First-principles data

Crystal  Symmetry  Method  Remark  Result
CaF2 (111) [Fm-3m] on top of Bi2Se3O10 (110) [C2/c]  -  r²SCAN+rVV10  -  work of interfacial separation 0.40 J m-2; d_min (film–substrate) 2.17 Å; interface dipole -0.20 eV
tetragonal PaCl4 (protactinium tetrachloride)  I4_1/amd, no. 141  r²SCAN+rVV10  -  net spin moment 0.00 μ_B/atom
orthorhombic CrOsRu4Ti6  Immm, no. 71  PET-OMat-S (machine-learned potential)  without LO-TO splitting  highest phonon wavenumber at q = 0 (without LO–TO splitting) 323 cm-1
monoclinic CaFeLaNiO6  Pc, no. 7  r²SCAN+U  -  saturation magnetisation μ_0M_s 0.52 T; degree of spin polarisation at the Fermi energy 100 %